{"compound": "PbCd5Se5Te", "space_group": "Cm", "method": "PET-MAD-S 1.6 (machine-learned potential)", "unit cell volume (Z = 2) [Å³]": 739.9}
{"compound": "Li2HgO2", "space_group": "R-3", "method": "DFT-r2SCAN", "unit cell volume (hexagonal axes, Z = 9) [Å³]": 598.0}
{"compound": "NaAu", "space_group": "P63/mmc", "method": "DFT-r2SCAN", "cell volume V [Å³]": 254.9, "number of formula units Z": 6}
{"compound": "orthorhombic Cu2GeSe3", "space_group": "Imm2", "method": "PET-OMAD-S (machine-learned potential)", "cell volume [Å³]": 253.6, "number of formula units Z": 2, "volume per atom [Å³]": 21.14}